{"formula": "copper iron rhodium oxide (Cu5FeRh6O13)", "sg": "#4", "xc": "r2SCAN+U", "unit cell volume [Å³]": 577.0, "number of atoms in the cell": 50, "volume per atom [Å³]": 11.54}
{"formula": "ClLa2O4Sm", "sg": "#123", "xc": "DFT-PBEsol", "unit cell volume [Å³]": 145.0, "number of formula units Z": 1}
{"formula": "Br5ClSTl2", "sg": "#107", "xc": "DFT-PBEsol", "unit cell volume (18 atoms) [Å³]": 501.4}
{"formula": "Ba2CuO3", "sg": "Immm", "xc": "PET-OMAD-S (machine-learned potential)", "unit cell volume [Å³]": 200.3, "number of formula units Z": 2}
{"formula": "Zr-Bi compound Zr3Bi", "sg": "#194", "xc": "PET-OMat-S (machine-learned potential)", "unit cell volume [Å³]": 185.0, "number of atoms in the cell": 8}
{"formula": "Mn-Ru compound Mn2Ru", "sg": "#194", "xc": "DFT-r2SCAN", "unit cell volume (Z = 4) [Å³]": 153.8}
{"formula": "indium tantalum selenide (InTaSe4)", "sg": "#13", "xc": "DFT-r2SCAN", "unit cell volume [Å³]": 299.5, "number of formula units Z": 2}
{"formula": "Ta3NbPt", "sg": "P21/m", "xc": "DFT-r2SCAN", "unit cell volume (Z = 2) [Å³]": 173.5}
{"formula": "Sr2Ca4La", "sg": "P3m1", "xc": "DFT-r2SCAN", "unit cell volume [Å³]": 320.8, "number of formula units Z": 1, "volume per atom [Å³]": 45.83}
{"formula": "stannite CuInMn2Se4", "xc": "MACE-MPA-0+D3(BJ) (machine-learned potential)", "unit cell volume (16 atoms) [Å³]": 391.1, "volume per atom [Å³]": 24.45}
{"formula": "barium indium telluride (BaIn2Te4)", "sg": "#125", "xc": "DFT-r2SCAN", "unit cell volume [Å³]": 542.0, "number of formula units Z": 2, "volume per atom [Å³]": 38.71}
{"formula": "C12Ge8Hf3Nb9Ti4", "sg": "#160", "xc": "DFT-r2SCAN", "unit cell volume (hexagonal axes) [Å³]": 1466, "number of atoms in the cell": 108}